Simulation summary

VMn11Ga2Al2 (R-3m); DFT-r2SCAN; field gradient Vzz (V): -0.34 ×10²¹ V/m²; field gradient's asymmetry (V): 0.00; quadrupole coupling size (V): 0.423 MHz; highest NQR line (V): 0.091 MHz; field gradient Vzz (Ga): -0.23 ×10²¹ V/m²; field gradient's asymmetry (Ga): 0.00